First-principles data

Task: estimate the r2SCAN result for tetragonal Rh5Ni3 (No. 119) (remark: another spin order may be lower).
Answer: total magnetic moment 5.67 μB/formula unit

Q: What does PBEsol give for cubic NiV (No. 221) (remark: another spin order may be lower)?
A: The total magnetic moment is 1.12 μB/formula unit.